Computed values

| Formula | Symmetry | System | observed | Functional | Remark | Result |
|---|---|---|---|---|---|---|
| Sn2PtSe6 | C2/m | sheet, 1 layer | - | optPBE-vdW | - | calculated direct band gap 1.206 eV |
| Hf₃VCN₃ | I4mm | - | - | PBEsol | not the ground state | bulk modulus K 260 GPa |
| ordered Hf₀.₅Ti₀.₅O₂ | P2/c | Al substituting for Hf | - | r²SCAN with HSE06 band edges | further charges may be stable | zero-phonon transition energy for electron capture by the q = 0 defect 3.95 eV; relaxation energy E_rel (electron capture, initial charge 0) 1.21 eV; mean phonon energy ħω for electron capture at q = 0 57 meV; Huang–Rhys factor (lower bound) for electron capture in the 0 charge state 21.3; configuration-coordinate crossing-point barrier for electron capture by the 0 charge state 1.54 eV; emission maximum assuming radiative electron capture by a center of charge 0 2.73 eV |
| chalcopyrite MgSiP₂ | - | +2% [110] uniaxial strain | unstrained MgSiP2 (chalcopyrite, I-42d): a = 5.718 Å (298 K), density = 2.3 g/cm³ (298 K, X-ray) | r²SCAN | - | cell length a 5.781 angstrom; unit cell dimension c 10.03 angstrom; crystallographic density Dx 2.266 g cm⁻³; average nearest-neighbour interatomic distance 2.326 angstrom; shortest center-to-vertex distance in the Mg coordination polyhedron 2.550 angstrom; largest Mg–ligand distance in the first coordination shell 2.565 angstrom |
| La3Ir4Al7 | C2/m | - | - | r²SCAN | - | elastic modulus c11 166 GPa; elastic modulus c12 88.3 GPa; elastic modulus c13 65.6 GPa; elastic modulus c22 179 GPa; elastic modulus c23 94.8 GPa; elastic modulus c33 165 GPa |
| Mg4WRh5 | P4/mmm | - | - | r²SCAN | - | D(EF) 0.52 per eV per atom |
| Tl₃PaU₃Te₈ | R3̄m | - | - | r²SCAN+rVV10 | - | magnetization M 0.0 μ_B/atom |
| AgCd₂GaSe₄ | I4̄2m | H interstitial, under the most favorable growth conditions for the defect | - | r²SCAN+rVV10 with HSE06 band edges | further charges may be stable | defect formation energy of the +1 charge state for EF at the valence band edge 0.59 eV; defect formation energy of the -1 charge state for EF at the valence band edge 3.29 eV |